SrCaScAgTe4 in P2/m by MN15-L -> hole mass (harmonic mean over directions) 0.450 m_e
ZnAl2Se4 in R-3m, ε_biax = +2% in the (0001) plane by r²SCAN+D4 -> hole mass (harmonic mean over directions) 0.750 m_e
Mg2NiO4 in Cmmm by PBEsol (remark: doubtful) -> hole mass (harmonic mean over directions) 3.414 m_e
Sr4CdS5 in I4/mmm by WC -> hole mass (harmonic mean over directions) 0.636 m_e
CuGaSi2O6 in R3 by GLLB-SC (remark: doubtful) -> hole mass (harmonic mean over directions) 4.366 m_e
CH8N4O4S in P-1 by r²SCAN+D3(BJ) (remark: doubtful) -> hole mass (harmonic mean over directions) 4.814 m_e
Li4AgCl5 in R-3m by r²SCAN+D3(BJ)-ATM -> hole mass (harmonic mean over directions) 2.812 m_e
PbZnSe2 in R3m by MS-PBEl -> hole mass (harmonic mean over directions) 0.662 m_e
Cd3Zn2Te5 in I-4m2 by PBEsol -> hole mass (harmonic mean over directions) 0.154 m_e, shear modulus (Hill average) 17.14 GPa, Young's modulus (Hill average) 45.57 GPa, elastic constant C11 71.45 GPa, elastic constant C12 24.10 GPa
ScTaO4 in I41md by r²SCAN+D3(BJ) -> hole mass (harmonic mean over directions) 2.128 m_e
Mg6S3Se2Te in R3m by PBEsol -> hole mass (harmonic mean over directions) 0.461 m_e
CsHgInCl6 in P312 by PBEsol (remark: doubtful) -> hole mass (harmonic mean over directions) 4.250 m_e
Si2CN4 in Aea2, ε_biax = -4.5% in the (010) plane by PBEsol (remark: doubtful) -> hole mass (harmonic mean over directions) 1.793 m_e
C14H8O2 in P21/c by mBEEF -> hole mass (harmonic mean over directions) 4.247 m_e
MgCd3Te4 in R3m by r2SCAN -> hole mass (harmonic mean over directions) 0.274 m_e
MgHgSi2P4 in I-4 by LDA -> hole mass (harmonic mean over directions) 0.348 m_e
SiGe4 in R-3m, under 1.5 GPa by PBEsol (remark: doubtful: the gap is so narrow that the bands may be inverted) -> hole mass (harmonic mean over directions) 0.061 m_e
Ga5Sb3Se3 in Pmm2 by r²SCAN+SOC -> hole mass (harmonic mean over directions) 0.134 m_e
B4As3P in P-43m by GLLB-SC -> hole mass (harmonic mean over directions) 0.256 m_e
RbB3S5 in P1, constrained to the KB3S5 lattice by PBEsol (remark: doubtful) -> hole mass (harmonic mean over directions) 2.331 m_e
CdZn5Te6 in R3m by r2SCAN -> hole mass (harmonic mean over directions) 0.335 m_e
CaAgSCl in R-3m by LDA -> hole mass (harmonic mean over directions) 1.346 m_e
ZnCdS4 in P21/c by PBEsol -> hole mass (harmonic mean over directions) 0.445 m_e, shear modulus (Hill average) 31.38 GPa, Young's modulus (Hill average) 82.57 GPa, Poisson's ratio (Hill average) 0.316, longitudinal speed of sound in a polycrystal 5.082 km/s
C10H6B2F4N4 in C2/m, under 2 GPa by r²SCAN+D3(BJ) (remark: doubtful) -> hole mass (harmonic mean over directions) 2.417 m_e
LiCa2AgCl6 in R3, at 2 GPa by N12 (remark: doubtful) -> hole mass (harmonic mean over directions) 3.503 m_e
C2H8Cl2N4Te2Zn in P-1 by PBEsol (remark: doubtful) -> hole mass (harmonic mean over directions) 2.705 m_e
BaLaCuS3 in P21/m by PBEsol (remark: doubtful) -> hole mass (harmonic mean over directions) 1.475 m_e
C6Cl8O4 in P-1, at 3 GPa by r²SCAN+D3(BJ) (remark: doubtful) -> hole mass (harmonic mean over directions) 3.474 m_e
NaAg3ZrSe4 in P-43m by TASK -> hole mass (harmonic mean over directions) 0.722 m_e
SnPt2S3Se3 in P3m1, ε_biax = -2.4% in the (0001) plane by rVV10 (remark: doubtful: two programs disagree under rVV10) -> hole mass (harmonic mean over directions) 2.125 m_e
HgInSe in P-6m2 by r2SCAN (remark: doubtful) -> hole mass (harmonic mean over directions) 0.234 m_e
CaBeF4 in I41/a by r2SCAN (remark: doubtful) -> hole mass (harmonic mean over directions) 6.017 m_e